DFT results

compound	space group	case	method	surface formation energy [J/m2]
(100)-oriented LaMgFe$_{2}$Al$_{7}$ surface	Pbam, orthorhombic	outermost layer Al, subsurface Mg	r²SCAN	1.22